{"compound": "Ta2TeSe8", "space_group": "I422", "method": "r2SCAN+rVV10", "DOS at E_F [per eV per atom]": 0.085}